crystal	symmetry	system	method	remark	result
RbTmO2	R-3m	Ba at the Rb position (Ba_Rb), at the allowed chemical potentials that minimize its formation energy	r²SCAN with HSE06 band edges	further charges may be stable	E_form at the VBM (q = +1) -2.58 eV
K2MgH4	I4/mmm	Cu at the Mg position (Cu_Mg), reservoirs: phases into which the host would decompose	r²SCAN with HSE06 band edges	further charges may be stable	E_form at the VBM (q = +3) -1.14 eV; E_form at the VBM (q = +2) -0.50 eV; E_form at the VBM (q = +1) 0.23 eV; E_form at the VBM (q = 0) 2.65 eV; E_form at the VBM (q = -1) 5.43 eV
InGa7As8	F-43m	vacancy on the In sublattice (V_In), at the allowed chemical potentials that minimize its formation energy	r²SCAN with HSE06 band edges	-	E_form at the VBM (q = -2) 3.50 eV; E_form at the VBM (q = -3) 4.18 eV
α-silver antimony sulfide	C2/c	Sb-on-S antisite defect (Sb_S), 8f site at (0.11, 0.31, 0.41), most favorable growth conditions for the defect	r²SCAN with HSE06 band edges	-	E_form at the VBM (q = -1) 2.15 eV
Rb2YScTe4	P2/m	F on Te's site, site 2m at 0.24 0 0.7, in the growth that favours it most	r²SCAN+rVV10 with HSE06 band edges	-	E_form at the VBM (q = +1) -0.33 eV; E_form at the VBM (q = 0) 1.37 eV
Bi12GeO20	I23	interstitial Bi, in the growth that favours it most	r²SCAN with HSE06 band edges	further charges may be stable	E_form at the VBM (q = +3) -3.25 eV; E_form at the VBM (q = +2) -0.42 eV
strontium titanate (SrTiO3)	R-3c	Eu at the Sr position (Eu_Sr), at the allowed chemical potentials that minimize its formation energy	r²SCAN with HSE06 band edges	By its imaginary polar vibration the perfect crystal would distort at 0 K, and these numbers are for the undistorted form	E_form at the VBM (q = +2) -2.19 eV; E_form at the VBM (q = +1) -2.26 eV; E_form at the VBM (q = 0) -0.05 eV; E_form at the VBM (q = -1) 3.69 eV
CdZn4Te4Se	Imm2	F at the Te position (F_Te), 4d (0, 0.3, 0.28), growth limit minimizing the defect's ΔHf	r²SCAN+rVV10 with HSE06 band edges	-	E_form at the VBM (q = +1) 0.66 eV; E_form at the VBM (q = 0) 2.57 eV; E_form at the VBM (q = -1) 3.31 eV
RbPaS3	Pm-3m	interstitial S, in the growth that favours it most	r²SCAN+rVV10 with HSE06 band edges	further charges may be stable	E_form at the VBM (q = 0) 0.15 eV; E_form at the VBM (q = -1) 2.03 eV; E_form at the VBM (q = -2) 3.34 eV
Ca2Zr3O8	C2/m	Zr-on-Ca antisite defect (Zr_Ca), at the allowed chemical potentials that minimize its formation energy	r²SCAN with HSE06 band edges	further charges may be stable	E_form at the VBM (q = +2) -7.96 eV; E_form at the VBM (q = +1) -3.41 eV
Te2O3F2	P-1	interstitial H, in the growth that favours it most	r²SCAN+rVV10 with HSE06 band edges	-	E_form at the VBM (q = +1) -2.07 eV; E_form at the VBM (q = 0) 1.28 eV; E_form at the VBM (q = -1) 5.05 eV
CsBa2Ta3O10	P4/mmm	N on O's site, site 2e at 0 0.5 0.5, in the growth that favours it most	r²SCAN with HSE06 band edges	further charges may be stable	E_form at the VBM (q = 0) 2.22 eV; E_form at the VBM (q = -1) 3.71 eV
CdSiAsP	I212121	Al at the Si position (Al_Si), at the allowed chemical potentials that minimize its formation energy	r²SCAN with HSE06 band edges	-	E_form at the VBM (q = +1) 1.37 eV; E_form at the VBM (q = 0) 1.07 eV; E_form at the VBM (q = -1) 1.10 eV
Cd2ZnTe3	Cc	Cd-on-Zn antisite defect (Cd_Zn), at the allowed chemical potentials that minimize its formation energy	r²SCAN+rVV10 with HSE06 band edges	-	E_form at the VBM (q = 0) 0.04 eV
Ba3TiS5	I4/mcm	vacancy on the Ti sublattice (V_Ti), at the allowed chemical potentials that minimize its formation energy	r²SCAN+rVV10 with HSE06 band edges	further charges may be stable	E_form at the VBM (q = +2) 0.44 eV; E_form at the VBM (q = +1) 1.33 eV; E_form at the VBM (q = 0) 1.92 eV; E_form at the VBM (q = -1) 3.40 eV; E_form at the VBM (q = -2) 4.39 eV; E_form at the VBM (q = -4) 7.72 eV
Al6C3N2	R-3m	Mg on Al's site, site 6c at 0 0 0.31, in the growth that favours it most	r²SCAN with HSE06 band edges	further charges may be stable; Its formation energy is below zero at every Fermi level, so either the crystal takes up this defect in bulk, or a competing phase that would limit it isn't listed	E_form at the VBM (q = -1) -0.28 eV
Ca2ScSbO6	P21/c	Fe on Sc's site, in the growth that favours it most	r²SCAN with HSE06 band edges	further charges may be stable	E_form at the VBM (q = +2) -2.39 eV; E_form at the VBM (q = -1) 3.98 eV; E_form at the VBM (q = -2) 9.56 eV; E_form at the VBM (q = -3) 14.46 eV
indium(III) selenide (In2Se3)	Cc	As at the Se position (As_Se), Wyckoff site 4a, (x, y, z) = (0.18, 0.08, 0.39), atomic chemical potentials minimizing the defect formation energy	r²SCAN+rVV10 with HSE06 band edges	-	E_form at the VBM (q = 0) 1.14 eV; E_form at the VBM (q = -1) 1.50 eV
Sr4Zr3TiO12	P-1	vacancy on the Zr sublattice (V_Zr), 1b site (0, 0, 0.5), under growth conditions most favorable to the defect	r²SCAN with HSE06 band edges	further charges may be stable	E_form at the VBM (q = +4) 0.89 eV; E_form at the VBM (q = 0) 5.51 eV; E_form at the VBM (q = -1) 7.05 eV; E_form at the VBM (q = -2) 8.65 eV; E_form at the VBM (q = -4) 10.95 eV
8H-silicon carbide	-	Li in an interstitial position (Li_i), at the allowed chemical potentials that minimize its formation energy	r²SCAN with HSE06 band edges	-	E_form at the VBM (q = +1) -0.19 eV
ferroselite (iron diselenide)	-	F at the Se position (F_Se), at the allowed chemical potentials that minimize its formation energy	r²SCAN with HSE06 band edges	-	E_form at the VBM (q = +1) 1.90 eV; E_form at the VBM (q = 0) 2.33 eV; E_form at the VBM (q = -1) 3.25 eV; E_form at the VBM (q = -2) 4.43 eV; E_form at the VBM (q = -3) 6.66 eV
Bi2Te3	C2/m	interstitial Te, in the growth that favours it most	r²SCAN+rVV10 with HSE06 band edges	further charges may be stable	E_form at the VBM (q = 0) 1.17 eV; E_form at the VBM (q = -1) 2.00 eV; E_form at the VBM (q = -2) 2.42 eV
MgHg3Se4	P-43m	Al on Mg's site, in the growth that favours it most	r²SCAN+rVV10 with HSE06 band edges	Its formation energy is below zero at every Fermi level, so either the crystal takes up this defect in bulk, or a competing phase that would limit it isn't listed	E_form at the VBM (q = +1) -0.96 eV; E_form at the VBM (q = 0) -0.20 eV
SrSnV2O8	C2/c	Li at the Sr position (Li_Sr), at the allowed chemical potentials that minimize its formation energy	r²SCAN with HSE06 band edges	further charges may be stable	E_form at the VBM (q = 0) 2.48 eV; E_form at the VBM (q = -1) 3.71 eV
strontium gallate (SrGa2O4)	P21	H in an interstitial position (H_i), at the allowed chemical potentials that minimize its formation energy	r²SCAN with HSE06 band edges	-	E_form at the VBM (q = +1) -2.25 eV; E_form at the VBM (q = -1) 5.69 eV
TbSF	P4/nmm	F self-interstitial (F_i), at the allowed chemical potentials that minimize its formation energy	r²SCAN with HSE06 band edges	-	E_form at the VBM (q = +1) 1.53 eV; E_form at the VBM (q = -1) 4.45 eV
Ca3In2Si3O12	Ia-3d	In on Ca's site, in the growth that favours it most	r²SCAN with HSE06 band edges	-	E_form at the VBM (q = +1) -2.81 eV; E_form at the VBM (q = 0) 1.58 eV; E_form at the VBM (q = -1) 5.96 eV
SrBiO2Br	Cmcm	vacancy on the Bi sublattice (V_Bi), at the allowed chemical potentials that minimize its formation energy	r²SCAN with HSE06 band edges	-	E_form at the VBM (q = +3) 3.65 eV; E_form at the VBM (q = +2) 3.10 eV; E_form at the VBM (q = +1) 3.50 eV; E_form at the VBM (q = 0) 4.48 eV; E_form at the VBM (q = -2) 7.16 eV; E_form at the VBM (q = -3) 9.53 eV
SrCaZnP2	Cmc21	Li on Ca's site, in the growth that favours it most	r²SCAN with HSE06 band edges	-	E_form at the VBM (q = +1) 1.65 eV; E_form at the VBM (q = 0) 1.29 eV; E_form at the VBM (q = -1) 1.31 eV
2H-molybdenum diselenide	-	vacancy on the Se sublattice (V_Se), at the allowed chemical potentials that minimize its formation energy	r²SCAN+rVV10 with HSE06 band edges	The perfect crystal gains by a distortion that a defect or a carrier set off in another calculation, so it is probably unstable at 0 K, and these numbers are for the undistorted form	E_form at the VBM (q = 0) 1.91 eV; E_form at the VBM (q = -1) 2.90 eV; E_form at the VBM (q = -2) 4.50 eV
BaBe2Si2O7	Pmn21	Al at the Be position (Al_Be), at the allowed chemical potentials that minimize its formation energy	r²SCAN with HSE06 band edges	-	E_form at the VBM (q = +1) -3.90 eV; E_form at the VBM (q = 0) 2.81 eV; E_form at the VBM (q = -1) 8.66 eV; E_form at the VBM (q = -2) 16.36 eV; E_form at the VBM (q = -3) 23.54 eV
scheelite-type strontium chromate	-	vacancy on the Cr sublattice (V_Cr), at the allowed chemical potentials that minimize its formation energy	r²SCAN with HSE06 band edges	-	E_form at the VBM (q = +3) 0.34 eV; E_form at the VBM (q = +2) 0.95 eV; E_form at the VBM (q = +1) 2.02 eV; E_form at the VBM (q = 0) 5.06 eV; E_form at the VBM (q = -1) 8.49 eV; E_form at the VBM (q = -2) 12.24 eV